## WSe6ICl6 in P-1
r2SCAN+U+rVV10 results
calculated min. direct gap: 1.18 eV
calculated electronic band gap E_g with SOC included: 1.02 eV